DFT results

formula & space group & theory & density of electronic states at ε$_{F}$ [per eV per atom] \\
\hline
Fe1 Ir1 Ni14 & Amm2 & r²SCAN & 1.02 \\